Computed values

## MgZnNiTi₃O₉ (P3, no. 143)
r2SCAN+U results
elastic shear modulus: 81.7 GPa
Young's modulus E: 214 GPa
Poisson ratio: 0.31
D_calc: 4.71 g cm⁻³
bulk modulus −V(∂P/∂V): 188 GPa
A_U: 0.38